First-principles data

Q: What does DFT (r2SCAN) give for AST-type silicon(IV) oxide [Fm-3m]?
A: The electron density-of-states effective mass is 0.70 m_0, the effective density of states in the conduction band at 300 K is 1.5e+19 cm⁻³, the energy difference between the first and second conduction bands is 1.58 eV, the hole density-of-states effective mass is 23 m_0, the hole effective density of states (Nv) at 300 K is 2.8e+21 cm⁻³ and the energy separation ΔE to the next valence band is 0.08 eV.

Task: estimate the DFT (r2SCAN) result for Ba3Lu2O5Te [P4/mmm].
Answer: electron density-of-states effective mass 0.54 m_0, effective density of states in the conduction band at 300 K 9.9e+18 cm⁻³, energy difference between the first and second conduction bands 0.52 eV, m_h* 0.86 m_0, hole density-of-states effective mass 4.3 m_0 and hole effective density of states (Nv) at 300 K 2.2e+20 cm⁻³

Q: What does DFT (r2SCAN) give for double perovskite Pb2MgTeO6 [Fm-3m]?
A: The electron density-of-states effective mass is 0.50 m_0, the effective density of states in the conduction band at 300 K is 8.8e+18 cm⁻³, the energy difference between the first and second conduction bands is 3.59 eV, the m_h* is 1.1 m_0, the hole density-of-states effective mass is 3.2 m_0 and the hole effective density of states (Nv) at 300 K is 1.4e+20 cm⁻³.

Q: What does r2SCAN+rVV10 give for CsMgAsCl6 [P312]?
A: The electron density-of-states effective mass is 3.4 m_0, the effective density of states in the conduction band at 300 K is 1.6e+20 cm⁻³, the energy difference between the first and second conduction bands is 0.16 eV, the m_h* is 19 m_0, the hole density-of-states effective mass is 23 m_0 and the hole effective density of states (Nv) at 300 K is 2.8e+21 cm⁻³.

Q: What does r2SCAN+rVV10 give for Fr3Rb(TeO3)2 [P-3m1]?
A: The electron density-of-states effective mass is 2.6 m_0, the effective density of states in the conduction band at 300 K is 1.1e+20 cm⁻³, the energy difference between the first and second conduction bands is 0.69 eV, the m_h* is 3.6 m_0, the hole density-of-states effective mass is 9.5 m_0 and the hole effective density of states (Nv) at 300 K is 7.4e+20 cm⁻³.

Q: What does r2SCAN+rVV10 give for the rubidium cadmium palladium bromide Rb2Cd2PdBr8 [C2/m]?
A: The electron density-of-states effective mass is 7.8 m_0, the effective density of states in the conduction band at 300 K is 5.5e+20 cm⁻³, the energy difference between the first and second conduction bands is 1.57 eV, the m_h* is 5.1 m_0, the hole density-of-states effective mass is 9.3 m_0 and the hole effective density of states (Nv) at 300 K is 7.2e+20 cm⁻³.

Task: estimate the r2SCAN+U result for Tl3BaMn2F9 [P-3m1].
Answer: electron density-of-states effective mass 1.3 m_0, effective density of states in the conduction band at 300 K 3.6e+19 cm⁻³, splitting between the lowest CB and the next like-spin CB 0.75 eV, hole density-of-states effective mass 47 m_0, hole effective density of states (Nv) at 300 K 8.2e+21 cm⁻³ and VB1–VB2 splitting in the spin channel of the VBM 0.00 eV

Task: estimate the r2SCAN+rVV10 result for CsCePo2 [R-3m].
Answer: electron density-of-states effective mass 22 m_0, effective density of states in the conduction band at 300 K 2.5e+21 cm⁻³, splitting between the lowest CB and the next like-spin CB 0.00 eV, hole density-of-states effective mass 26 m_0, hole effective density of states (Nv) at 300 K 3.4e+21 cm⁻³ and VB1–VB2 splitting in the spin channel of the VBM 0.51 eV

Task: estimate the r2SCAN+rVV10 result for (NH4)2SrFe(CN)6 [P2_1/c].
Answer: electron density-of-states effective mass 8.3 m_0, effective density of states in the conduction band at 300 K 6e+20 cm⁻³, energy difference between the first and second conduction bands 0.00 eV, m_h* 12 m_0, hole density-of-states effective mass 13 m_0 and hole effective density of states (Nv) at 300 K 1.2e+21 cm⁻³

Task: estimate the r2SCAN+rVV10 result for AuSe2O5 [C2/c].
Answer: electron density-of-states effective mass 7.5 m_0, effective density of states in the conduction band at 300 K 5.1e+20 cm⁻³, splitting between the lowest CB and the next like-spin CB 0.00 eV, m_h* 2.3 m_0, hole density-of-states effective mass 2.3 m_0 and hole effective density of states (Nv) at 300 K 8.5e+19 cm⁻³

Task: estimate the DFT (r2SCAN) result for V2Te2O9 [Fdd2].
Answer: electron density-of-states effective mass 9.9 m_0, effective density of states in the conduction band at 300 K 7.8e+20 cm⁻³, energy difference between the first and second conduction bands 0.02 eV, m_h* 3.5 m_0, hole density-of-states effective mass 6.0 m_0 and hole effective density of states (Nv) at 300 K 3.7e+20 cm⁻³

Q: What does r2SCAN+rVV10 give for the europium cadmium iodide EuCd2I6 [R-3m]?
A: The electron density-of-states effective mass is 1.2 m_0, the effective density of states in the conduction band at 300 K is 3.2e+19 cm⁻³, the splitting between the lowest CB and the next like-spin CB is 0.03 eV, the energy separation to the opposite-spin conduction band minimum is 0.04 eV, the m_h* is 10 m_0 and the hole density-of-states effective mass is 6.0 m_0.

Task: estimate the DFT (r2SCAN) result for Li2CdO2 [P-3m1].
Answer: electron density-of-states effective mass 0.42 m_0, effective density of states in the conduction band at 300 K 6.8e+18 cm⁻³, energy difference between the first and second conduction bands 4.44 eV, m_h* 1.4 m_0, hole density-of-states effective mass 3.8 m_0 and hole effective density of states (Nv) at 300 K 1.9e+20 cm⁻³

Task: estimate the DFT (r2SCAN) result for LiZrPdGa intermetallic [F-43m].
Answer: electron density-of-states effective mass 3.1 m_0, effective density of states in the conduction band at 300 K 1.4e+20 cm⁻³, energy difference between the first and second conduction bands 0.95 eV, m_h* 0.72 m_0, hole density-of-states effective mass 3.9 m_0 and hole effective density of states (Nv) at 300 K 1.9e+20 cm⁻³

Q: What does DFT (r2SCAN) give for the silver tantalum niobium oxide Ag2TaNbO6 [P4/mmm]?
A: The electron density-of-states effective mass is 1.3 m_0, the effective density of states in the conduction band at 300 K is 3.6e+19 cm⁻³, the energy difference between the first and second conduction bands is 0.27 eV, the m_h* is 1.9 m_0, the hole density-of-states effective mass is 4.1 m_0 and the hole effective density of states (Nv) at 300 K is 2e+20 cm⁻³.

Q: What does r2SCAN+rVV10 give for the francium rubidium vanadium sulfide FrRbVS3 [C2/m]?
A: The electron density-of-states effective mass is 4.1 m_0, the effective density of states in the conduction band at 300 K is 2.1e+20 cm⁻³, the energy difference between the first and second conduction bands is 0.36 eV, the m_h* is 5.0 m_0, the hole density-of-states effective mass is 8.9 m_0 and the hole effective density of states (Nv) at 300 K is 6.7e+20 cm⁻³.

Task: estimate the r2SCAN+rVV10 result for (NH4)2TcCl6 [Fm-3m].
Answer: electron density-of-states effective mass 3.0 m_0, effective density of states in the conduction band at 300 K 1.3e+20 cm⁻³, splitting between the lowest CB and the next like-spin CB 0.14 eV, m_h* 2.3 m_0, hole density-of-states effective mass 3.5 m_0 and hole effective density of states (Nv) at 300 K 1.6e+20 cm⁻³

Q: What does r2SCAN+rVV10 give for the rubidium lead plutonium selenide Rb2PbPuSe4 [P2/m]?
A: The electron density-of-states effective mass is 6.1 m_0, the effective density of states in the conduction band at 300 K is 3.8e+20 cm⁻³, the splitting between the lowest CB and the next like-spin CB is 0.08 eV, the m_h* is 1.0 m_0, the hole density-of-states effective mass is 1.2 m_0 and the hole effective density of states (Nv) at 300 K is 3.4e+19 cm⁻³.

Q: What does r2SCAN+rVV10 give for the francium hafnium sulfide Fr4HfS4 [I-42m]?
A: The electron density-of-states effective mass is 0.38 m_0, the effective density of states in the conduction band at 300 K is 5.8e+18 cm⁻³, the energy difference between the first and second conduction bands is 0.87 eV, the m_h* is 2.5 m_0, the hole density-of-states effective mass is 4.5 m_0 and the hole effective density of states (Nv) at 300 K is 2.4e+20 cm⁻³.

Q: What does r2SCAN+U+rVV10 give for the cesium cadmium manganese chloride Cs2CdMnCl6 [Fm-3m]?
A: The electron density-of-states effective mass is 0.34 m_0, the effective density of states in the conduction band at 300 K is 5e+18 cm⁻³, the splitting between the lowest CB and the next like-spin CB is 1.18 eV, the m_h* is 0.72 m_0, the hole density-of-states effective mass is 1.6 m_0 and the hole effective density of states (Nv) at 300 K is 4.9e+19 cm⁻³.

Q: What does r2SCAN+rVV10 give for C8H10ClNO3 [P-1]?
A: The electron density-of-states effective mass is 7.3 m_0, the effective density of states in the conduction band at 300 K is 4.9e+20 cm⁻³, the energy difference between the first and second conduction bands is 0.12 eV, the m_h* is 31 m_0, the hole density-of-states effective mass is 20 m_0 and the hole effective density of states (Nv) at 300 K is 2.2e+21 cm⁻³.

Task: estimate the DFT (r2SCAN) result for the barium silver fluoride BaAg2F8 [I-4].
Answer: electron density-of-states effective mass 19 m_0, effective density of states in the conduction band at 300 K 2e+21 cm⁻³, energy difference between the first and second conduction bands 0.01 eV, m_h* 31 m_0, hole density-of-states effective mass 25 m_0 and hole effective density of states (Nv) at 300 K 3.1e+21 cm⁻³

Q: What does r2SCAN+U give for Ba2CrO4 [P21/c]?
A: The electron density-of-states effective mass is 0.88 m_0, the effective density of states in the conduction band at 300 K is 2.1e+19 cm⁻³, the splitting between the lowest CB and the next like-spin CB is 0.18 eV, the energy separation to the opposite-spin conduction band minimum is 0.18 eV, the m_h* is 9.7 m_0 and the hole density-of-states effective mass is 5.9 m_0.

Task: estimate the r2SCAN+rVV10 result for Cs2KAu3Bi2 intermetallic [R-3m].
Answer: electron density-of-states effective mass 0.60 m_0, effective density of states in the conduction band at 300 K 1.2e+19 cm⁻³, energy difference between the first and second conduction bands 0.48 eV, m_h* 0.63 m_0, hole density-of-states effective mass 2.6 m_0 and hole effective density of states (Nv) at 300 K 1.1e+20 cm⁻³

Q: What does DFT (r2SCAN) give for K2Be(SO4)2·2H2O [P21/c]?
A: The electron density-of-states effective mass is 0.56 m_0, the effective density of states in the conduction band at 300 K is 1.1e+19 cm⁻³, the energy difference between the first and second conduction bands is 0.90 eV, the hole density-of-states effective mass is 32 m_0, the hole effective density of states (Nv) at 300 K is 4.5e+21 cm⁻³ and the energy separation ΔE to the next valence band is 0.00 eV.

Task: estimate the DFT (r2SCAN) result for YSbO4 [I4_1/a].
Answer: electron density-of-states effective mass 0.44 m_0, effective density of states in the conduction band at 300 K 7.3e+18 cm⁻³, energy difference between the first and second conduction bands 2.16 eV, m_h* 5.4 m_0, hole density-of-states effective mass 17 m_0 and hole effective density of states (Nv) at 300 K 1.8e+21 cm⁻³

Q: What does r2SCAN+rVV10 give for Rb2PtBr2Cl4 [I4/mmm]?
A: The electron density-of-states effective mass is 0.62 m_0, the effective density of states in the conduction band at 300 K is 1.2e+19 cm⁻³, the energy difference between the first and second conduction bands is 0.97 eV, the m_h* is 1.9 m_0, the hole density-of-states effective mass is 5.3 m_0 and the hole effective density of states (Nv) at 300 K is 3.1e+20 cm⁻³.

Q: What does DFT (r2SCAN) give for the cesium lanthanum cadmium oxide CsLaCdO3 [P2_1/m]?
A: The electron density-of-states effective mass is 0.64 m_0, the effective density of states in the conduction band at 300 K is 1.3e+19 cm⁻³, the energy difference between the first and second conduction bands is 1.31 eV, the m_h* is 5.2 m_0, the hole density-of-states effective mass is 13 m_0 and the hole effective density of states (Nv) at 300 K is 1.2e+21 cm⁻³.

Q: What does r2SCAN+U give for Fe6OF11 [Amm2]?
A: The electron density-of-states effective mass is 13 m_0, the effective density of states in the conduction band at 300 K is 1.2e+21 cm⁻³, the splitting between the lowest CB and the next like-spin CB is 0.00 eV, the energy separation to the opposite-spin conduction band minimum is 2.19 eV, the m_h* is 18 m_0 and the hole density-of-states effective mass is 9.9 m_0.

Q: What does DFT (r2SCAN) give for the potassium strontium neptunium oxide KSr2NpO5 [Immm]?
A: The electron density-of-states effective mass is 25 m_0, the effective density of states in the conduction band at 300 K is 3.2e+21 cm⁻³, the splitting between the lowest CB and the next like-spin CB is 0.00 eV, the hole density-of-states effective mass is 18 m_0, the hole effective density of states (Nv) at 300 K is 1.9e+21 cm⁻³ and the VB1–VB2 splitting in the spin channel of the VBM is 0.51 eV.

Q: What does r2SCAN+U give for the manganese tantalum oxide Mn2Ta2O7 [C2/m]?
A: The electron density-of-states effective mass is 3.1 m_0, the effective density of states in the conduction band at 300 K is 1.3e+20 cm⁻³, the splitting between the lowest CB and the next like-spin CB is 0.07 eV, the m_h* is 11 m_0, the hole density-of-states effective mass is 16 m_0 and the hole effective density of states (Nv) at 300 K is 1.5e+21 cm⁻³.

Q: What does r2SCAN+rVV10 give for Hg7InS6Cl5 [P-1]?
A: The electron density-of-states effective mass is 0.35 m_0, the effective density of states in the conduction band at 300 K is 5.2e+18 cm⁻³, the energy difference between the first and second conduction bands is 0.81 eV, the m_h* is 3.1 m_0, the hole density-of-states effective mass is 3.9 m_0 and the hole effective density of states (Nv) at 300 K is 1.9e+20 cm⁻³.